ternary skutterudite Ge3Ir2Se3 (R-3)
functional: r²SCAN+rVV10
modulus of elasticity in shear: 78 GPa
Young's modulus: 194 GPa

Hf2TiIr3BiSb2 (I-4m2, No. 119)
functional: r²SCAN
modulus of elasticity in shear: 67 GPa
Young's modulus: 178 GPa

Cu2Cr3TaS8 (R-3m, No. 166)
functional: r²SCAN
modulus of elasticity in shear: 44.3 GPa
Young's modulus: 115 GPa
transverse contraction ratio: 0.30
crystal density: 4.86 g/cm³
bulk modulus: 96.6 GPa
A^U: 0.12

Er7FeI12 (R-3, No. 148)
functional: r²SCAN+rVV10
modulus of elasticity in shear: 15.2 GPa
Young's modulus: 37.5 GPa
transverse contraction ratio: 0.23
crystal density: 6.47 g/cm³
bulk modulus: 23.1 GPa
A^U: 0.10

Fe2WO6 (Cmc21, No. 36)
functional: r²SCAN+U
modulus of elasticity in shear: 28 GPa
Young's modulus: 71 GPa

Y2Pd4GaGe3 (P-4m2, No. 115)
functional: r²SCAN
modulus of elasticity in shear: 35.6 GPa
Young's modulus: 97.6 GPa
transverse contraction ratio: 0.37
crystal density: 8.13 g/cm³
bulk modulus: 126 GPa
A^U: 0.42

B2 CoGa (Pm-3m, No. 221)
functional: r²SCAN
modulus of elasticity in shear: 92.7 GPa
Young's modulus: 238 GPa

MgGaAl2 (P4/mmm, No. 123)
functional: r²SCAN
modulus of elasticity in shear: 34.1 GPa
Young's modulus: 87.6 GPa
transverse contraction ratio: 0.28
crystal density: 3.57 g/cm³
bulk modulus: 67.5 GPa
A^U: 0.02

U2SbTe (R-3m, No. 166)
functional: r²SCAN+rVV10
modulus of elasticity in shear: 30 GPa
Young's modulus: 76 GPa

ScB2C (Pbam, No. 55)
functional: r²SCAN
modulus of elasticity in shear: 164 GPa
Young's modulus: 386 GPa
transverse contraction ratio: 0.18
crystal density: 3.51 g/cm³
bulk modulus: 188 GPa
A^U: 0.61

MgZr2Pt9 (P4/mmm, No. 123)
functional: r²SCAN
modulus of elasticity in shear: 98.4 GPa
Young's modulus: 258 GPa
transverse contraction ratio: 0.31
crystal density: 17.1 g/cm³
bulk modulus: 227 GPa
A^U: 0.29

Ba3CaMgSi2N6 (Cc, No. 9)
functional: r²SCAN
modulus of elasticity in shear: 33 GPa
Young's modulus: 87 GPa